DFT results

With r2SCAN, we obtain for BaAg$_2$S$_2$ (P$\bar{3}$m1, no. 164) a largest phonon frequency in the Brillouin zone of 267 cm-1, a centroid of the phonon DOS of 124 cm-1, a Debye temperature θ$_D$ from the average phonon frequency of 238 K, a largest gap in the phonon spectrum of 35 cm-1, an E$_{ZPE}$ of 23.1 meV/atom and a specific heat c$_v$ at 298 K of 0.287 J/(g K).

With HSE06, we obtain for Ag4SnGe3P4H12I12 (P1) a mean atomic volume of 29.5 A^3/atom.

With r²SCAN+rVV10, we obtain for olivine-type Mg$_2$SnSe$_4$ (temperature: 300) a max. principal κ$_L$ (300 K, BTE, r2SCAN) of 2.84 W/mK, a directionally averaged lattice thermal conductivity κ$_l$ at 300 K for a monoisotopic composition (Peierls–Boltzmann equation, r2SCAN) of 2.27 W/mK, a 4-phonon to total scattering rate ratio for heat-carrying modes (phonon BTE, r2SCAN, 300 K) of 6.6 %, a phonon mean-free-path at a normalised accumulated thermal conductivity of 0.5 at 300 K (Peierls–Boltzmann equation, r²SCAN) of 41.5 nm, a r2SCAN phonon thermal conductivity in the a direction at 300 K from Boltzmann transport theory of 1.57 W/mK and a r2SCAN lattice thermal conductivity κ$_L$ in the b direction at 300 K from the phonon Boltzmann equation of 2.30 W/mK.

With r²SCAN with HSE06 band edges, we obtain for an In-on-Ca antisite in calcium indate (CaIn$_2$O$_4$) (Fd$\bar{3}$m, no. 227) (remark: further charges may be stable) a no. of unpaired e⁻ (charge +1) of 0.00 and a no. of unpaired e⁻ (charge 0) of 1.

With PBEsol, we obtain for MnPt$_3$Ga$_2$ (P$\bar{3}$m1, no. 164) (remark: not the ground state) a DOS near E$_F$ (about ±0.2 eV) of 0.445 states/eV per atom, a spin polarization ratio near the Fermi energy of -15.55 %, a G$_H$ of 43.06 GPa, an E$_{Hill}$ of 120.1 GPa, a C$_{11}$ of 280.8 GPa and a C$_{12}$ of 188.0 GPa.

With DD-RSH-CAM, we obtain for vanadium replacing W in α-La$_2$W$_2$O$_9$ (lattice site 2i, frac. coords [0.34, 0.35, 0.8]) an E(+/−) - E$_{VBM}$ of 2.45 eV, an E$_{CBM}$ - E(+/−) of 3.15 eV and an E(−/2−) - E$_{VBM}$ of 3.15 eV.

With r2SCAN, we obtain for Nb2MnRu3 (P63/mmc) a Mn quadrupolar coupling constant C$_Q$ (absolute value) of 25.5 MHz, a max. NQR freq. (Mn) of 7.63 MHz, a Ru-site V$_{zz}$ of -3.82 ×10²¹ V/m², an EFG asymmetry parameter η at the Ru site of 0.00, a Ru quadrupolar coupling constant C$_Q$ (absolute value) of 42.5 MHz and a max. NQR freq. (Ru) of 12.7 MHz.

Calculations on HoHfGe (P4/nmm, no. 129) with r2SCAN yield an elongation of the equilibrium morphology of 1, a particle flatness (Wulff model) of 1.65, a Wulff area fraction of the main facet family of 40.1 %, a Wulff-averaged surface energy of 1.28 J/m², a formation energy of a 5 nm nanoparticle of -0.500 eV/atom and a sphericity Ψ of the equilibrium particle shape of 0.88.

With PBEsol, we obtain for Zr$_2$Al (P$\bar{6}$2m, no. 189) a DOS near E$_F$ (about ±0.2 eV) of 0.884 states/eV per atom.

Calculations on electrons in C6H4BrCu2N5 (Cc) with HSE06 + SOC (remark: The electrons are so heavy that they may hop rather than move in bands, which the calculation assumes) yield a Seebeck coefficient at 900 K and a carrier concentration of 1e+18 cm⁻³ of -779 uV/K, a Seebeck coefficient at 900 K and a carrier concentration of 1e+19 cm⁻³ of -581 uV/K, a Seebeck coefficient at 900 K and a carrier concentration of 1e+20 cm⁻³ of -382 uV/K and a Seebeck coefficient at 900 K and a carrier concentration of 1e+21 cm⁻³ of -179 uV/K.

Calculations on the (2 1 0) facet of TiV$_3$N$_4$ (Pm$\bar{3}$m, no. 221) (top layer V$_2$N$_2$, then TiVN$_2$ and, on the other side, top layer TiVN$_2$, then V$_2$N$_2$) with r2SCAN yield a surface energy γ̄ (mean of top and bottom surfaces) of 2.11 J/m² and a mean direction-averaged surface stress (tensile positive) of 2.4 N/m.

With LDA, we obtain for cadmium silicon phosphide chalcopyrite a mean atomic volume of 20.4 A^3/atom.

Measurements on SrTiO3 (Pm-3m) find a C11 of 316 GPa (cubic perovskite), a C12 of 102.5 GPa (single crystal, 293 K, ultrasonic) and a C44 of 121.5 GPa (cubic, single crystal, 298 K). With r2SCAN, we obtain for cubic STO (Pm$\bar{3}$m, no. 221) a C11 of 353 GPa, a C12 of 108 GPa and a C44 of 122 GPa.

Calculations on InTiIrO$_5$ (Pna2$_1$, no. 33) with r²SCAN+U yield a volumetric mass density of 8.35 g/cm3 and an energy relative to competing phases of 108 meV/atom.

With r2SCAN, we obtain for W$_5$RhIr$_6$ (Immm, no. 71) a small-sphere absorption in water over the 400–700 nm range of 8.5 μm²/μm³ and a small-sphere absorption in water over the 700–1350 nm range of 3.1 μm²/μm³.

With r²SCAN+U shifted to the HSE06 gap, we obtain for FrNiFeF$_6$ (Imma, no. 74) a real part of the refractive index for E ∥ a at 589 nm of 1.60, a refractive index n along [010] at λ = 589 nm of 1.57 and a refractive index along the c axis at 589 nm of 1.61.